potassium cadmium uranium sulfide (K2CdUS4) (P2/m) was studied in r²SCAN+rVV10, where its magnetization equals 0.12 T.
Within r²SCAN+rVV10, Ba4AuAsO (Cmcm) is found to have a ⟨V_Bader⟩(Ba) of 29.1 Å^3, a ⟨V_Bader⟩(Au) of 48.0 Å^3, a ⟨V_Bader⟩(As) of 47.4 Å^3 and a ⟨V_Bader⟩(O) of 15.8 Å^3.
VIr intermetallic (Cmmm) was studied in DFT-r2SCAN (remark: The state that began with all its spins parallel has lost its moments, and lies 6.6 meV per spin above this order in r2SCAN, which is far less than parallel spins do in the model. So its spins don't follow the model, and none of these values can be relied on), where its Néel temperature equals 80 K, its TMF equals 149 K, its Curie-Weiss temperature θCW equals -120 K, its magnon band width equals 270 meV and its max. magnon speed equals 72 km/s.
Within DFT-r2SCAN, Pu (P21/m) is found to have a net magnetic moment μ of 0.00 μ_B/atom.
Within DFT-PBEsol, CaMgAg4 intermetallic (F-43m) is found to have a wavenumber of the lowest-lying optical phonon at the Brillouin zone centre (negative if imaginary) of 51.49 cm⁻¹, an electron-phonon interaction constant lambda of 0.333 and an electronic mean free path at room temperature of 11.13 nm.
Within DFT-r2SCAN, TiMn4Pd15 intermetallic (P4/mmm) is found to have a DOS at the Fermi level of 0.68 per eV per atom.
a rhombohedral barium bismuth oxide(10-10) slab (d_slab = 3.6 Å) was studied in DFT-r2SCAN, where its surface energy γ equals 0.71 J m⁻².
N6SiW3 (P21) was studied in DFT-r2SCAN, where its calculated energy gap equals 0.56 eV.
A Sb-for-Pb substitution in sodium lead sulfide (Na2Pb2S3) (P-1) (1 out of 10) was studied in DFT-PBEsol, where its calculated largest Eg near the Fermi energy equals 0.914 eV and its calculated occupied-unoccupied gap equals 0.000 eV.
Ni3Sn-type InNi3 (pressurized to 16 GPa) was studied in DFT-r2SCAN, where its net magnetic moment μ equals 0.20 μ_B/atom.
Within DFT-r2SCAN, PdAgAu intermetallic (C2) is found to have a bandgap calculated with spin–orbit coupling (SOC) of 0.00 eV.
Within r²SCAN + SOC, CsAcS2 (R-3m) is found to have a spin-splitting energy ΔE (VB) of 0.00 meV, a linear-in-k valence-band spin-splitting parameter of 0.00 eV Å, a CB spin splitting of 0.00 meV and a conduction-band spin-splitting coefficient α of 0.00 eV Å.
Within r²SCAN with HSE06 band edges, a Se vacancy defect in GeIrSe (P21) (2a (0.15, 0.75, 0.62), allowed μi giving the lowest defect ΔHf) (remark: further charges may be stable) is found to have a defect formation enthalpy with the Fermi energy at midgap of 2.24 eV.
A Mg-for-La substitution in lanthanum carbonate fluoride (La(CO3)F) (P-62m) (growth conditions giving the lowest defect formation energy) was studied in r²SCAN with HSE06 band edges (remark: further charges may be stable; The perfect crystal gains by a distortion that a defect or a carrier set off in another calculation, so it is probably unstable at 0 K, and these numbers are for the undistorted form), where its formation energy E_f of the defect with charge -1 for a Fermi level at the top of the valence band equals 3.90 eV.
C5H13N3O3 (P-1) (-2% (001) biaxial strain) was studied in rVV10, where its strain energy Es equals 1.016 meV per atom and its avg. in-plane stress (+ = tension) equals -0.957 GPa.
Within DFT-r2SCAN, calcium gallium arsenide (CaGa2As2) (R-3m) is found to have a ⟨V_Bader⟩(Ca) of 14.1 Å^3, a ⟨V_Bader⟩(Ga) of 18.7 Å^3 and a ⟨V_Bader⟩(As) of 31.5 Å^3.